DFT results

We ran r2SCAN shifted to the HSE06 gap on KAg2F3 in Cmc2_1 and found that its calculated onset above band gap is 1.06 eV, its onset of direct absorption at 10 per μm is 4.59 eV, its direct absorption at 589 nm is 0.00 per μm and its efficiency of an ideal solar cell 0.5 μm thick by direct absorption is 1.7 %.

When a neutral Ge monovacancy (V(Ge)) (site 1 of 3) in ordered Si0.5Ge0.5 in P6_3mc (in the germanium-rich limit, using a cell of 36 atoms) is calculated with MACE-MPA-0 (machine-learned potential), the defect formation energy is 2.75 eV.

We ran r²SCAN on Sc4BiSe2 in Cmcm and found that its electrons per atom (filled shells, Se 4p) is 4.7 and its band centre from the Fermi level (filled shells, Se 4p) is -5.32 eV.

When non-crystalline (Al2O3)0.29(La2O3)0.237(HfO2)0.366(ZrO2)0.107 is calculated with r2SCAN+rVV10 (remark: a learned potential made the glass), the density is 6.13 g/cm³.

When BaLaPt2 in P4/mmm is calculated with r²SCAN, the field gradient Vzz (Ba) is -4.83 ×10²¹ V/m², the field gradient's asymmetry (Ba) is 0.00, the quadrupole coupling size (Ba) is 27.6 MHz, the highest NQR line (Ba) is 13.8 MHz, the field gradient Vzz (La) is 6.14 ×10²¹ V/m² and the field gradient's asymmetry (La) is 0.00.

When CoPtNi2 in I-4m2 is calculated with r²SCAN, the net moment is 0.98 μB per atom.

When MgRu2O6 in P321 (T = 600 K) is calculated with r²SCAN, the lattice thermal conductivity within one 100 nm grain (a) is 5.0 W/(m K), the lattice thermal conductivity within one 100 nm grain (b) is 5.0 W/(m K) and the lattice thermal conductivity within one 100 nm grain (c) is 6.3 W/(m K).

We ran r2SCAN+rVV10 shifted to the HSE06 gap on C2H6TeSBr4 in P-1 and found that its refractive index at long wavelengths is 2.25, its electronic permittivity is 5.06, its refractive index at 589 nm is 2.49, its birefringence at long wavelengths is 0.081, its birefringence at 589 nm is 0.127 and its onset of direct absorption at 1 per μm is 2.67 eV.

When M-type LuTaO4 in C2/c is calculated with r²SCAN, the mean Bader charge (Lu) is 2.28 e, the mean Bader charge (Ta) is 2.96 e and the mean Bader charge (O) is -1.31 e.

When free holes in Bi2SnSe4 in R-3m is calculated with r2SCAN with spin–orbit coupling (remark: The undoped crystal's own electrons and holes change the coefficient by 10 μV/K or more up to 10¹⁹ per cm³ at 300 K, up to 10²⁰ at 600 K and up to 10²⁰ at 900 K, and the second set's often at heavier doping and lower temperature too. Those values hang on the gap, and on giving electrons and holes the same relaxation time. r2SCAN usually makes a gap too narrow. HSE06 gives these bands a gap of 0.20 eV), the Seebeck coefficient at 900 K (doping 1e+18 per cm³) is 59 μV/K, the Seebeck coefficient at 900 K (doping 1e+19 per cm³) is 82 μV/K, the Seebeck coefficient at 900 K (doping 1e+20 per cm³) is 224 μV/K and the Seebeck coefficient at 900 K (doping 1e+21 per cm³) is 156 μV/K.

We ran r2SCAN with spin–orbit coupling on n-type carriers in KAs4O6(N3) in P6/mmm and found that its highest power factor over relaxation time (600 K) is 12 ×10¹⁰ W/(m K² s) and its highest power factor over relaxation time (900 K) is 21 ×10¹⁰ W/(m K² s).

We ran HSE06+D3 on HfCl2 in P6_3/mmc and found that its calculated least direct gap is 2.30 eV, its density is 6.92 g/cm³ and its energy above competing phases is 3 meV/atom.